Simulation summary

Crystal & Symmetry & Functional & Result \\
\hline
2H-WTe$_2$ & P6$_3$/mmc, hexagonal & r2SCAN+D4 & unit cell volume 155.4 Å³; number of formula units Z 2 \\
tetragonal La$_2$Ta$_2$O$_7$Br$_2$ & P4$_2$/m, tetragonal & DFT-r2SCAN & unit cell volume 868.4 Å³; number of atoms in the cell 52 \\
trigonal ordered ZrSe$_{0.25}$S$_{1.75}$ & P3m1, trigonal & DFT-r2SCAN & unit cell volume 293.3 Å³; number of atoms in the cell 12 \\
rhombohedral PbMnF$_6$ & R$\bar{3}$, rhombohedral & SevenNet-0 (machine-learned potential) & unit cell volume (hexagonal axes) 409.2 Å³; number of atoms in the cell 24 \\
monoclinic ordered Hf$_{0.5}$Ti$_{0.5}$Ge & P2$_1$/m, monoclinic & PET-OMAD-S (machine-learned potential) & unit cell volume 134.4 Å³; number of atoms in the cell 8 \\
defect chalcopyrite HgIn$_2$Te$_4$ & I$\bar{4}$, tetragonal & r2SCAN+rVV10 & unit cell volume (14 atoms) 493.8 Å³ \\
hexagonal LaPt$_4$Ni & P6/mmm, hexagonal & WC & unit cell volume (12 atoms) 209.4 Å³; volume per atom 17.45 Å³ \\
orthorhombic Re$_2$CoSn$_3$ & Cmmm, orthorhombic & DFT-PBEsol & unit cell volume 227.3 Å³; number of atoms in the cell 12 \\
tetragonal ordered GaP$_{0.4}$As$_{0.6}$ & I$\bar{4}$m2, tetragonal & DFT-r2SCAN & unit cell volume 434.0 Å³; number of atoms in the cell 20 \\
trigonal ordered Hg$_{0.375}$Zn$_{0.625}$S & P3m1, trigonal & DFT-PBE & unit cell volume 360.9 Å³; number of atoms in the cell 16 \\
hexagonal VC & P6$_3$/mmc, hexagonal & PET-OMat-S (machine-learned potential) & unit cell volume 73.93 Å³; number of formula units Z 4 \\
LiCo3Ni4Si14 & R3 & DFT-r2SCAN & unit cell volume (hexagonal axes, 66 atoms) 813.8 Å³ \\